crystal & space group & functional & remark & result \\
\hline
Ti4Ni2Si3Ge & Amm2 & HSE & - & volume of the conventional unit cell 277.3 Å³; number of atoms in the cell 20; volume per atom 13.86 Å³ \\
β-InSe & P6$_{3}$/mmc & PET-OMat-S+D3(BJ) (machine-learned potential) & - & volume of the conventional unit cell 236.3 Å³; number of atoms in the cell 8; volume per atom 29.53 Å³ \\
BiTl$_{2}$FeO$_{6}$ (bismuth thallium iron oxide) & R3 & HSE & not the ground state & volume of the conventional unit cell (hexagonal axes) 408.2 Å³; number of atoms in the cell 30; volume per atom 13.61 Å³ \\
Na$_{2}$HgPb intermetallic & Cmcm & r2SCAN+rVV10 & - & volume of the conventional unit cell 446.6 Å³; number of formula units Z 4; volume per atom 27.91 Å³ \\
Nb2Mo2SSe7 & P3m1 & LDA & - & volume of the conventional unit cell 239.7 Å³; number of atoms in the cell 12 \\
KAlC$_{2}$O$_{6}$ & R$\bar{3}$ & SevenNet-0 (machine-learned potential) & - & volume of the conventional unit cell (hexagonal axes) 355.0 Å³; number of atoms in the cell 30 \\
IrAsTe & P2$_{1}$3 & HSE & - & volume of the conventional unit cell 234.3 Å³; number of atoms in the cell 12; volume per atom 19.53 Å³ \\
tetragonal U$_{3}$Si & - & HSEsol & - & volume of the conventional unit cell (Z = 4) 301.1 Å³ \\
AcPtSn intermetallic & Pnma & r2SCAN+rVV10 & - & volume of the conventional unit cell (Z = 4) 305.8 Å³ \\
α-TiCl3 & R-3 & LDA & - & volume of the conventional unit cell (hexagonal axes, Z = 6) 490.9 Å³; volume per atom 20.45 Å³ \\
ScAl$_{2}$N$_{3}$ (scandium aluminum nitride) & Cmc2$_{1}$ & GGA-PBEsol & - & volume of the conventional unit cell (Z = 4) 276.5 Å³ \\
MgAg$_{6}$Ga$_{2}$ intermetallic & C2/m & r²SCAN & - & volume of the conventional unit cell (Z = 2) 307.3 Å³ \\
RbI$_{3}$ (rubidium iodide) & Pnma & r2SCAN+rVV10 & - & volume of the conventional unit cell (Z = 4) 685.3 Å³ \\
MgZrNi intermetallic & P$\bar{6}$2m & r²SCAN & - & volume of the conventional unit cell 155.1 Å³; number of atoms in the cell 9 \\
PbUSe$_{3}$ (lead uranium selenide) & Pnma & r2SCAN+rVV10 & - & volume of the conventional unit cell 543.6 Å³; number of formula units Z 4 \\
HfZr3O8 & Pmmm & MACE-MPA-0+D3(BJ) (machine-learned potential) & - & volume of the conventional unit cell 156.0 Å³; number of formula units Z 1; volume per atom 13.00 Å³ \\